[r2SCAN+rVV10] amorphous In16As7Se77 (remark: a learned potential made the glass): harmonic heat capacity (500 K) = 0.291 J/(g K), harmonic heat capacity (600 K) = 0.292 J/(g K)
[r2SCAN+rVV10] amorphous Si0.68Y0.2B0.12OxNy (N/(N+O) = 0.6) (remark: a learned potential made the glass): harmonic heat capacity (100 K) = 0.194 J/(g K), harmonic heat capacity (150 K) = 0.320 J/(g K), harmonic heat capacity (200 K) = 0.432 J/(g K), harmonic heat capacity (250 K) = 0.527 J/(g K), harmonic heat capacity (300 K) = 0.607 J/(g K), harmonic heat capacity (400 K) = 0.726 J/(g K)